Calculated properties

We ran r2SCAN+U on Ni2O6Te [P42/mnm, tetragonal] and found that its volume of the conventional unit cell (18 atoms) is 182.2 Å³ and its volume per atom is 10.12 Å³.
When MgO6Sb2 [C2/m, monoclinic] is calculated with PBEsol, the volume of the conventional unit cell (Z = 2) is 224.0 Å³.
When Ga3PSe3 [Cmc21, orthorhombic] is calculated with r2SCAN+rVV10, the volume of the conventional unit cell (28 atoms) is 647.6 Å³.
When Mn4NbTa [F-43m, cubic] is calculated with r2SCAN, the volume of the conventional unit cell is 336.2 Å³ and the number of formula units Z is 4.
When Ag6Si [C2/m, monoclinic] is calculated with MACE-MPA-0 (machine-learned potential), the volume of the conventional unit cell is 243.8 Å³, the number of atoms in the cell is 14 and the volume per atom is 17.41 Å³.
We ran PBEsol on LiMg7 [P-6m2, hexagonal] and found that its volume of the conventional unit cell (8 atoms) is 176.2 Å³.
We ran r2SCAN on LaNbO4 [P2/c, monoclinic] and found that its volume of the conventional unit cell is 165.5 Å³ and its number of atoms in the cell is 12.
When epsilon-FeSi is calculated with SevenNet-0 (machine-learned potential), the volume of the conventional unit cell is 87.99 Å³ and the number of formula units Z is 4.
We ran PBE on B4Ir4KLi [P4/mmm, tetragonal] and found that its volume of the conventional unit cell is 150.0 Å³ and its number of formula units Z is 1.
When As3Ga5N2 [Imm2, orthorhombic] is calculated with HSE06, the volume of the conventional unit cell (Z = 2) is 350.1 Å³.
We ran PET-OMat-S (machine-learned potential) on ordered Ta0.5Nb0.5P [P-6, hexagonal] and found that its volume of the conventional unit cell (12 atoms) is 218.6 Å³.
When CdS2SeZn2 [R3m, rhombohedral] is calculated with r2SCAN, the volume of the conventional unit cell (hexagonal axes) is 402.9 Å³ and the number of formula units Z is 3.
We ran CHGNet 0.3.0+D3(BJ) (machine-learned potential) on C10H24Cu2N4O8 [P-1, triclinic] (remark: not the ground state) and found that its volume of the conventional unit cell is 394.4 Å³, its number of atoms in the cell is 48 and its volume per atom is 8.216 Å³.
We ran PBEsol on rhombohedral KNbO3 [R3m] and found that its volume of the conventional unit cell (hexagonal axes, 15 atoms) is 192.5 Å³.
We ran r2SCANh on CrMg15S16 [I4/mmm, tetragonal] and found that its volume of the conventional unit cell (64 atoms) is 1126 Å³ and its volume per atom is 17.59 Å³.
When Mg2ZnAs2 [P3m1] is calculated with r2SCAN, the volume of the conventional unit cell (5 atoms) is 100.2 Å³.
We ran PBE on HfLuS2 [P63/mmc, hexagonal] and found that its volume of the conventional unit cell is 147.7 Å³, its number of atoms in the cell is 8 and its volume per atom is 18.46 Å³.
We ran revTPSS on ceria (CeO2) and found that its volume of the conventional unit cell (Z = 4) is 160.8 Å³.
When CrB-type ScSi [Cmcm, orthorhombic] is calculated with revTPSS, the volume of the conventional unit cell (Z = 4) is 142.4 Å³.
We ran r2SCAN on InLi2Pt [F-43m, cubic] and found that its volume of the conventional unit cell is 253.3 Å³ and its number of atoms in the cell is 16.
When BiGa4P3 [I-42m, tetragonal] is calculated with PET-OMat-S (machine-learned potential), the volume of the conventional unit cell (16 atoms) is 376.1 Å³.
When Co2SnV [Fm-3m, cubic] is calculated with MACE-MPA-0 (machine-learned potential), the volume of the conventional unit cell is 215.0 Å³ and the number of formula units Z is 4.
We ran CHGNet 0.3.0 (machine-learned potential) on Ag5Ba2LaS6 [C2/m, monoclinic] and found that its volume of the conventional unit cell (28 atoms) is 689.2 Å³ and its volume per atom is 24.61 Å³.
When cubic NV is calculated with rSCAN, the volume of the conventional unit cell (Z = 4) is 69.27 Å³.
When As4GeNi [P21/c, monoclinic] is calculated with r2SCAN, the volume of the conventional unit cell (12 atoms) is 216.0 Å³.
We ran PBEsol on In2Mn [P4/mmm, tetragonal] and found that its volume of the conventional unit cell is 61.02 Å³ and its number of formula units Z is 1.
When LaTiO2Te [P4/mmm] is calculated with SevenNet-0 (machine-learned potential), the volume of the conventional unit cell (Z = 1) is 93.39 Å³.
We ran HSE06 on Ba2SrCu6Al3 [C2/m] and found that its volume of the conventional unit cell (24 atoms) is 549.6 Å³.
We ran PBEsol on NaLiBe2P2 [P-3m1] and found that its volume of the conventional unit cell is 90.75 Å³ and its number of formula units Z is 1.
When Ni2O12Pd5 [P2/m, monoclinic] is calculated with r2SCAN+U, the volume of the conventional unit cell is 224.8 Å³ and the number of atoms in the cell is 19.
We ran rev-vdW-DF2 on Ba2NaSr [F-43m, cubic] and found that its volume of the conventional unit cell is 849.2 Å³ and its number of formula units Z is 4.
We ran SevenNet-0 (machine-learned potential) on forsterite (Mg2O4Si) and found that its volume of the conventional unit cell is 300.0 Å³ and its number of formula units Z is 4.